Ba₃Er₄O₉ (barium erbium oxide) (R3, No. 146)
functional: HSE06
mass per unit volume: 7.70 g/cm^3
ΔE vs. competing phases: -2 meV/atom

Rb₂Sn₂S₅ (rubidium tin sulfide) (Cmcm, No. 63)
functional: r2SCAN+rVV10
mass per unit volume: 3.18 g/cm^3
ΔE vs. competing phases: 47 meV/atom
cohesive energy (E_coh): 3.55 eV atom⁻¹

NiMnO₃ (nickel manganese oxide) (P3̄1c, No. 163)
functional: r2SCAN+U
mass per unit volume: 5.63 g/cm^3
ΔE vs. competing phases: 37 meV/atom

Mg4Rh7As6 (Im-3m)
functional: PBE
mass per unit volume: 7.78 g/cm^3
ΔE vs. competing phases: -95 meV/atom
cohesive energy (E_coh): 4.39 eV atom⁻¹
electronic DOS g(EF): 0.37 per eV per atom